DFT results

| compound | space group | system | functional | remark | result |
|---|---|---|---|---|---|
| AgAsO₂ | C2, monoclinic | - | r2SCAN | - | electronic contribution to the dielectric constant from r2SCAN 4.05 |
| NaH2SI | Pmma | - | r2SCAN+rVV10 | - | calculated bandgap energy 4.4 eV |
| a-Hf–Si–O (16.7 at.% Hf, 16.7 at.% Si and 66.7 at.% O) | - | bismuth-on-hafnium substitution, mean over sites | r2SCAN | the same calculation in HSE06 failed its lab check; a learned potential made the glass | trap level E_t − E_v (0/+) 0.64 eV; trap level E_t − E_v (-/0) 0.51 eV; trap level E_t − E_v (2-/-) 4.34 eV; trap level E_t − E_v (-/+) 0.57 eV |
| AlCOY | P6₃mc, hexagonal | - | r2SCAN shifted to the HSE06 gap | - | long-wavelength refractive index 2.51; ε_inf 6.30; real part of the complex refractive index at 589 nm 2.68; long-wavelength refractive-index anisotropy 0.209; birefringence at 589 nm 0.283; direct absorption onset at α = 1 μm⁻¹ 3.13 eV |